- rhombohedral MgPSe3(0001)/trigonal SnSe2(0001) heterointerface: r²SCAN+rVV10 with HSE06 band edges valence-band offset (MgPSe3 minus SnSe2) -0.34 eV, conduction-band offset (MgPSe3 minus SnSe2) 1.39 eV
- cubic ZrO2(110)/B1 MgO(100) heterointerface, fit 2: r²SCAN+rVV10 with HSE06 band edges valence-band offset (ZrO2 minus MgO) 0.442 eV, conduction-band offset (ZrO2 minus MgO) -1.26 eV
- rhombohedral SbI3(10-11)/tetragonal CaO2(001) heterointerface: r²SCAN+rVV10 with HSE06 band edges valence-band offset (SbI3 minus CaO2) 0.27 eV, conduction-band offset (SbI3 minus CaO2) -2.65 eV
- R-3m YOF(0001) on R-3 SbI3(0001): r²SCAN+rVV10 with HSE06 band edges valence-band offset (YOF minus SbI3) -1.37 eV, conduction-band offset (YOF minus SbI3) 3.10 eV
- Fm-3m Xe(110) on I41/amd HfSiO4(100): r²SCAN+rVV10 with HSE06 band edges valence-band offset (Xe minus HfSiO4) 0.456 eV, conduction-band offset (Xe minus HfSiO4) 0.135 eV
- TiO2(100) (P42/mnm)/B1 MgO(100) heterointerface: r²SCAN+rVV10 with HSE06 band edges valence-band offset (TiO2 minus MgO) 0.36 eV, conduction-band offset (TiO2 minus MgO) -2.96 eV
- tetragonal CdSnP2(110)/cubic ZnSe(110) heterointerface: r²SCAN+rVV10 with dielectric-dependent hybrid r²SCAN band edges (remark: not checked against measurements) valence-band offset (CdSnP2 minus ZnSe) 0.78 eV, conduction-band offset (CdSnP2 minus ZnSe) -0.68 eV
- cubic antiperovskite K3AuO(110)/cubic CaF2(110) heterointerface: r²SCAN+rVV10 with HSE06 band edges valence-band offset (K3AuO minus CaF2) 4.18 eV, conduction-band offset (K3AuO minus CaF2) -3.91 eV
- tetragonal BaTiO3(100)/InSe(0001) (P-6m2) heterointerface: r²SCAN+rVV10 with HSE06 band edges valence-band offset (BaTiO3 minus InSe) -1.53 eV, conduction-band offset (BaTiO3 minus InSe) 0.66 eV
- I41/a SrZnF4(001) on P-4m2 AlInP2(001) [zincblende (100)]: r²SCAN+rVV10 with HSE06 band edges valence-band offset (SrZnF4 minus AlInP2) -5.86 eV, conduction-band offset (SrZnF4 minus AlInP2) -0.39 eV
- Pn-3m SiC2N4(100) on Fm-3m SrPo(100): r²SCAN+rVV10 with HSE06 band edges valence-band offset (SiC2N4 minus SrPo) -2.22 eV, conduction-band offset (SiC2N4 minus SrPo) 1.85 eV
- tetragonal SnO(001)/cubic AgCl(100) heterointerface: r²SCAN+rVV10 with HSE06 band edges valence-band offset (SnO minus AgCl) 0.950 eV, conduction-band offset (SnO minus AgCl) -1.17 eV
- orthorhombic perovskite KNbO3(010)/cubic ZnSe(110) heterointerface: r²SCAN+rVV10 with HSE06 band edges valence-band offset (KNbO3 minus ZnSe) -3.20 eV, conduction-band offset (KNbO3 minus ZnSe) -2.25 eV
- orthorhombic SnS(100)/cubic HfPdSn(110) heterointerface: r²SCAN+rVV10 with HSE06 band edges valence-band offset (SnS minus HfPdSn) -0.36 eV
- tetragonal ZnSnAs2(101)/tetragonal CdGeAs2(101) heterointerface, fit 2: HSE06 hybrid DFT (remark: not checked against measurements) valence-band offset (ZnSnAs2 minus CdGeAs2) 0.02 eV, conduction-band offset (ZnSnAs2 minus CdGeAs2) 0.23 eV
- C-type Lu2O3(100)/NaCl-type TbN(100) heterointerface: r²SCAN+rVV10 with HSE06 band edges (remark: 4f levels left out) valence-band offset (Lu2O3 minus TbN) -2.77 eV, conduction-band offset (Lu2O3 minus TbN) 2.22 eV
- F-43m CdSe(110) on I41/amd ZrSiO4(100): r²SCAN+rVV10 with HSE06 band edges valence-band offset (CdSe minus ZrSiO4) 2.79 eV, conduction-band offset (CdSe minus ZrSiO4) -2.31 eV
- monoclinic V2O5(001)/tetragonal Sr3SiO5(101) heterointerface: r²SCAN+rVV10 with HSE06 band edges valence-band offset (V2O5 minus Sr3SiO5) -1.90 eV, conduction-band offset (V2O5 minus Sr3SiO5) -4.67 eV
- hexagonal GaS(0001)/tetragonal CuGaS2(101) heterointerface: r²SCAN+rVV10 with HSE06 band edges valence-band offset (GaS minus CuGaS2) -0.904 eV, conduction-band offset (GaS minus CuGaS2) -0.810 eV
- P4/nmm Bi2OS2(001) on P4/nmm SrHCl(001): r²SCAN+rVV10 with HSE06 band edges valence-band offset (Bi2OS2 minus SrHCl) 1.11 eV, conduction-band offset (Bi2OS2 minus SrHCl) -2.99 eV
- orthorhombic AlGaN2(010) [wurtzite (10-10)]/hexagonal MoTe2(0001) heterointerface: r²SCAN+rVV10 with HSE06 band edges valence-band offset (AlGaN2 minus MoTe2) -1.60 eV, conduction-band offset (AlGaN2 minus MoTe2) 1.58 eV
- I-42d CuGaS2(101) on Pnma Ca2SiO4(010): r²SCAN+rVV10 with HSE06 band edges valence-band offset (CuGaS2 minus Ca2SiO4) 3.04 eV, conduction-band offset (CuGaS2 minus Ca2SiO4) -0.704 eV
- B1 NaI(100)/cubic Sc2O3(100) heterointerface: r²SCAN+rVV10 with HSE06 band edges valence-band offset (NaI minus Sc2O3) 0.687 eV, conduction-band offset (NaI minus Sc2O3) -0.530 eV
- Fm-3m K2Pt(111) on R-3 MgPSe3(0001): r²SCAN+rVV10 with HSE06 band edges valence-band offset (K2Pt minus MgPSe3) 2.34 eV, conduction-band offset (K2Pt minus MgPSe3) 1.16 eV
- α-GaF3(01-12)/monoclinic Ta2O5(111) heterointerface: r²SCAN+rVV10 with HSE06 band edges valence-band offset (GaF3 minus Ta2O5) -3.11 eV, conduction-band offset (GaF3 minus Ta2O5) -0.03 eV
- orthorhombic Gd3GaO6(110)/apatite Ca5P3O12F(11-20) heterointerface: r²SCAN+rVV10 with HSE06 band edges (remark: 4f levels left out) valence-band offset (Gd3GaO6 minus Ca5P3O12F) 1.08 eV, conduction-band offset (Gd3GaO6 minus Ca5P3O12F) -1.14 eV
- I-42d ZnGeAs2(100) on F-43m BeTe(100), fit 2: HSE06 hybrid DFT (remark: not checked against measurements) valence-band offset (ZnGeAs2 minus BeTe) -0.05 eV, conduction-band offset (ZnGeAs2 minus BeTe) -1.38 eV
- rhombohedral Al2O3(0001)/NaCl-type TbN(100) heterointerface, fit 2: r²SCAN+rVV10 with HSE06 band edges (remark: 4f levels left out) valence-band offset (Al2O3 minus TbN) -4.07 eV, conduction-band offset (Al2O3 minus TbN) 3.40 eV
- cubic RbCl(110)/B2 TlCl(110) heterointerface: r²SCAN+rVV10 with HSE06 band edges valence-band offset (RbCl minus TlCl) -1.71 eV, conduction-band offset (RbCl minus TlCl) 2.32 eV
- cubic ZnSe(100)/tetragonal ZnSiAs2(100) heterointerface, fit 3: HSE06 hybrid DFT (remark: not checked against measurements) valence-band offset (ZnSe minus ZnSiAs2) -0.52 eV, conduction-band offset (ZnSe minus ZnSiAs2) 0.13 eV
- tetragonal CaMoO4(112)/tetragonal TeO2(110) heterointerface: r²SCAN+rVV10 with HSE06 band edges valence-band offset (CaMoO4 minus TeO2) -1.48 eV, conduction-band offset (CaMoO4 minus TeO2) -0.79 eV
- orthorhombic In4Se3(010)/cubic CdS(100) heterointerface: r²SCAN+rVV10 with HSE06 band edges valence-band offset (In4Se3 minus CdS) 1.97 eV, conduction-band offset (In4Se3 minus CdS) 0.48 eV